{"compound": "SrSO4", "space_group": "I41/amd, No. 141", "method": "DFT-HSE06", "unit-cell volume [Å³]": 340.6, "number of formula units Z": 4}
{"compound": "Pt2Mg4YSr", "space_group": "Pm, No. 6", "method": "PET-OMat-S (machine-learned potential)", "volume of the unit cell [Å³]": 186.6, "number of atoms in the cell": 8}
{"compound": "Ca4SnGeS6", "space_group": "C2/m", "method": "DFT-PBEsol", "volume of the conventional unit cell [Å³]": 534.1, "number of formula units Z": 2, "volume per atom [Å³]": 22.26}
{"compound": "Bi3SbS2Se2Te2", "space_group": "Pm, No. 6", "method": "HSE06+D3", "unit-cell volume (Z = 1) [Å³]": 299.5}